Computed values

Q: What does DFT-PBEsol give for SrAuCuGe2 (space group I-4m2)?
A: The cell volume (Z = 2) is 195.1 Å³.

Task: estimate the r²SCAN+D3(BJ) result for TiS3 (space group Cmcm).
Answer: cell volume (Z = 4) 298.8 Å³ and volume per atom 18.67 Å³

Q: What does DFT (r2SCAN) give for SrCoOS (space group P63mc)?
A: The cell volume (Z = 2) is 147.9 Å³.

Task: estimate the EAM (force field) result for MoPt (space group Pmma).
Answer: cell volume (4 atoms) 63.84 Å³

Q: What does DFT (r2SCAN) give for Sc6AsS5 (space group C2/m)?
A: The cell volume (Z = 2) is 435.8 Å³ and the volume per atom is 18.16 Å³.

Q: What does DFT (r2SCAN) give for Hf4AlC2Bi (space group P-6m2)?
A: The cell volume is 138.5 Å³ and the number of atoms in the cell is 8.

Task: estimate the MACE-MPA-0 (machine-learned potential) result for BaSr2Pb3O9 (space group P-3m1).
Answer: cell volume 240.3 Å³ and number of formula units Z 1

Task: estimate the PBE+U result for cubic PbHfO3.
Answer: cell volume (Z = 1) 71.57 Å³

Q: What does DFT (r2SCAN) give for NiRu (space group Pmmn)?
A: The cell volume (Z = 2) is 48.48 Å³.

Task: estimate the HSEsol result for Cs24Sn7As2Te23 (space group P1).
Answer: cell volume 2544 Å³ and number of atoms in the cell 56

Task: estimate the DFT (r2SCAN) result for SrCoRuO5 (space group C2/c).
Answer: cell volume (Z = 4) 410.2 Å³

Q: What does DFT-PBE give for TiMnCo4Si2 (space group P4/mmm)?
A: The cell volume (8 atoms) is 92.24 Å³.